{"compound": "MgCr2S4", "space_group": "Fd-3m", "method": "r2SCAN meta-GGA", "unit-cell volume (56 atoms) [Å³]": 1055, "volume per atom [Å³]": 18.84}
{"compound": "AgBi2Te4", "space_group": "R-3m", "method": "r2SCAN+rVV10", "unit-cell volume (hexagonal axes, 21 atoms) [Å³]": 653.9}
{"compound": "Sr2Sc4S5O3", "space_group": "Amm2", "method": "GGA-PBEsol", "unit-cell volume (28 atoms) [Å³]": 496.5, "volume per atom [Å³]": 17.73}
{"compound": "CsBSe2", "space_group": "C2/c", "method": "r2SCAN+rVV10", "unit-cell volume (16 atoms) [Å³]": 456.3}
{"compound": "MgZnO2", "space_group": "Pmn2_1", "method": "PET-OMat-S (machine-learned potential)", "unit-cell volume [Å³]": 98.49, "number of formula units Z": 2}
{"compound": "LaRhH", "space_group": "Cmcm", "method": "r2SCAN+rVV10", "unit-cell volume (12 atoms) [Å³]": 210.1, "volume per atom [Å³]": 17.51}
{"compound": "alpha-oxygen", "space_group": "C2/m", "method": "DFT-LDA", "unit-cell volume (4 atoms) [Å³]": 57.50}
{"compound": "ScSbS3", "space_group": "I4/mmm", "method": "r2SCAN+rVV10", "unit-cell volume [Å³]": 419.2, "number of formula units Z": 4, "volume per atom [Å³]": 20.96}
{"compound": "C15H20O3", "space_group": "P-1", "method": "r2SCAN+rVV10", "unit-cell volume [Å³]": 601.9, "number of atoms in the cell": 76, "volume per atom [Å³]": 7.920}
{"compound": "PtNiGe", "space_group": "Amm2", "method": "GGA-PBEsol", "unit-cell volume (18 atoms) [Å³]": 244.3}
{"compound": "Sc5OsPd4", "space_group": "P4/mmm", "method": "MS0", "unit-cell volume (10 atoms) [Å³]": 175.6}
{"compound": "CaCuGa2Si", "space_group": "C2", "method": "r2SCAN meta-GGA", "unit-cell volume [Å³]": 176.8, "number of formula units Z": 2}
{"compound": "Ca8AgPd3", "space_group": "P422", "method": "DFT-LDA", "unit-cell volume [Å³]": 306.6, "number of atoms in the cell": 12, "volume per atom [Å³]": 25.55}
{"compound": "Cs2BiCrF6", "space_group": "I4/mmm", "method": "r2SCAN+U", "unit-cell volume [Å³]": 414.4, "number of formula units Z": 2}
{"compound": "Mg2Zn", "space_group": "R32", "method": "revPBE", "unit-cell volume (hexagonal axes, Z = 6) [Å³]": 356.5}
{"compound": "Ir6Zn3Al2Ga", "space_group": "Cmmm", "method": "HSE06 hybrid DFT", "unit-cell volume (Z = 2) [Å³]": 323.7}
{"compound": "ScAgI4", "space_group": "P2/m", "method": "PBE+D3(BJ)", "unit-cell volume [Å³]": 204.2, "number of formula units Z": 1, "volume per atom [Å³]": 34.04}
{"compound": "Sc2TiZn", "space_group": "P4/mmm", "method": "MACE-MPA-0 (machine-learned potential)", "unit-cell volume [Å³]": 78.31, "number of formula units Z": 1}
{"compound": "Cs2PdH4", "space_group": "P4_2/mnm", "method": "r2SCAN meta-GGA", "unit-cell volume [Å³]": 343.2, "number of atoms in the cell": 14}
{"compound": "Ba4CaS5", "space_group": "R-3m", "method": "GGA-PBEsol", "unit-cell volume (hexagonal axes) [Å³]": 891.9, "number of formula units Z": 3}
{"compound": "ScZrRuIr", "space_group": "Imm2", "method": "PET-OMat-S (machine-learned potential)", "unit-cell volume [Å³]": 137.8, "number of atoms in the cell": 8, "volume per atom [Å³]": 17.22}
{"compound": "SnHf3O8", "space_group": "P3m1", "method": "GGA-PBEsol", "unit-cell volume [Å³]": 354.4, "number of atoms in the cell": 12}
{"compound": "Sc2CoIn8", "space_group": "P4/mmm", "method": "MACE-MPA-0 (machine-learned potential)", "unit-cell volume (Z = 1) [Å³]": 245.2}
{"compound": "MgZnNa4Si2Se8", "space_group": "Amm2", "method": "SevenNet-l3i5+D3(BJ) (machine-learned potential)", "unit-cell volume (32 atoms) [Å³]": 841.8}